DFT results

We ran r²SCAN on Hf4GaGeC2 (P-6m2, No. 187) and found that its energy above hull is 33 meV/atom, its cohesive energy is 6.79 eV/atom, its states at Fermi level is 0.31 per eV per atom, its unenhanced Sommerfeld coefficient is 5.76 mJ/(mol K²), its density is 11.41 g/cm³ and its formation energy with spin-orbit coupling is -0.869 eV/atom.
When Ca3Bi2Sb (P63/mcm) is calculated with r2SCAN+rVV10, the energy above hull is 11 meV/atom, the cohesive energy is 3.41 eV/atom, the states at Fermi level is 0.27 per eV per atom, the unenhanced Sommerfeld coefficient is 3.78 mJ/(mol K²), the density is 5.45 g/cm³ and the formation energy with spin-orbit coupling is -0.978 eV/atom.
We ran r²SCAN on ordered MnCoPdGa0.5Al0.5 (P-4m2, No. 115) and found that its energy above hull is 18 meV/atom, its cohesive energy is 4.29 eV/atom, its states at Fermi level is 0.26 per eV per atom, its unenhanced Sommerfeld coefficient is 2.44 mJ/(mol K²) and its density is 8.43 g/cm³.
When NbBS (P-3m1, No. 164) is calculated with r2SCAN+rVV10, the energy above hull is 18 meV/atom, the cohesive energy is 6.44 eV/atom, the states at Fermi level is 0.20 per eV per atom, the unenhanced Sommerfeld coefficient is 1.41 mJ/(mol K²) and the density is 5.33 g/cm³.
When Ce2Ir5B2 (R-3m, No. 166) is calculated with r²SCAN, the energy above hull is 0.0 meV/atom, the cohesive energy is 7.03 eV/atom, the states at Fermi level is 0.57 per eV per atom, the unenhanced Sommerfeld coefficient is 12.06 mJ/(mol K²), the density is 15.32 g/cm³ and the formation energy with spin-orbit coupling is -0.803 eV/atom.
When Ag2BiTe3 (Cmcm, No. 63) is calculated with r2SCAN+rVV10, the energy above hull is 81 meV/atom, the cohesive energy is 2.80 eV/atom, the states at Fermi level is 0.52 per eV per atom, the unenhanced Sommerfeld coefficient is 7.38 mJ/(mol K²), the density is 8.11 g/cm³ and the formation energy with spin-orbit coupling is -0.050 eV/atom.
When NaMnSn2Cl8 (P2/m, No. 10) is calculated with r2SCAN+U+rVV10, the energy above hull is 104 meV/atom, the states at Fermi level is 0.28 per eV per atom, the unenhanced Sommerfeld coefficient is 7.9 mJ/(mol K²), the density is 3.18 g/cm³ and the formation energy with spin-orbit coupling is -1.324 eV/atom.
We ran r²SCAN on Au2Zn (Immm, No. 71) and found that its energy above hull is 6 meV/atom, its cohesive energy is 2.94 eV/atom, its states at Fermi level is 0.25 per eV per atom, its unenhanced Sommerfeld coefficient is 1.74 mJ/(mol K²), its density is 15.62 g/cm³ and its formation energy with spin-orbit coupling is -0.176 eV/atom.
When TaNbVRu (P4mm, No. 99) is calculated with r²SCAN, the energy above hull is 16 meV/atom, the cohesive energy is 6.64 eV/atom, the states at Fermi level is 0.48 per eV per atom, the unenhanced Sommerfeld coefficient is 4.56 mJ/(mol K²), the density is 11.32 g/cm³ and the formation energy with spin-orbit coupling is -0.308 eV/atom.
When Sc4IrAl3 (Pmmm) is calculated with r²SCAN, the energy above hull is 41 meV/atom, the cohesive energy is 4.90 eV/atom, the states at Fermi level is 0.28 per eV per atom, the unenhanced Sommerfeld coefficient is 5.36 mJ/(mol K²), the density is 5.10 g/cm³ and the formation energy with spin-orbit coupling is -0.644 eV/atom.
We ran r²SCAN on Sr2Ag3GaSn4 (P-4m2, No. 115) and found that its energy above hull is 12 meV/atom, its cohesive energy is 3.19 eV/atom, its states at Fermi level is 0.27 per eV per atom, its unenhanced Sommerfeld coefficient is 6.3 mJ/(mol K²), its density is 6.84 g/cm³ and its formation energy with spin-orbit coupling is -0.380 eV/atom.
We ran r²SCAN on Ba3Pt7Al2 (R-3m, No. 166) and found that its energy above hull is 1 meV/atom, its cohesive energy is 5.38 eV/atom, its states at Fermi level is 0.37 per eV per atom, its unenhanced Sommerfeld coefficient is 10.4 mJ/(mol K²), its density is 12.44 g/cm³ and its formation energy with spin-orbit coupling is -0.920 eV/atom.